DFT results

Formula & Space group & Method & Remark & Energy of mixing from Li2ClI and Na2ClI in the I-42d structure [meV/atom] \\
\hline
NaLi3Cl2I2 & C2 & HSE06 & doubtful: it includes the strain energy of another functional's geometry & 2.482 \\